Simulation summary

rhombohedral CsCu2RhCl6 (R-3), external pressure of 6 GPa; N12-SX; calculated bandgap: 2.2 eV
LaPS4 (P21/c); HSE06; calculated bandgap: 3.1 eV
tetragonal Ru3CoNiAl5 (P4mm); r2SCAN; calculated bandgap: 0.0 eV
tetragonal RaAc2MnS5 (I4/mcm); HSE06; calculated bandgap: 2.6 eV
trigonal Sr3YFe2O9 (P-3m1); HSE06; calculated bandgap: 0.0 eV
tetragonal Ta2W2Ag (I4/mmm), keeping the Ta2W2Ru lattice; HSE06; calculated bandgap: 0.0 eV
orthorhombic MnSnSb2O8 (Cmmm), (010) surface plane, 6.8 Å thick film; HSE06 (remark: not the ground state; doubtful); calculated bandgap: 1.1 eV
triclinic Cu(C3H4O3N)2·2H2O (P-1); HSE06; calculated bandgap: 4.2 eV
monoclinic La3Ag2Si4 (C2/m); r2SCAN; calculated bandgap: 0.0 eV
orthorhombic SrCuMnTe3 (Cmcm); HSE06; calculated bandgap: 0.0 eV
K2TbErSe4 (P2/m); HSE06 (remark: 4f levels left out); calculated bandgap: 2.7 eV
tetragonal ZrCu2Sn2 (I4/mmm); OFR2; calculated bandgap: 0.0 eV